AgBPb [No. 194] by PET-OMAD-S (machine-learned potential) => unit cell volume (6 atoms) 115.1 Å³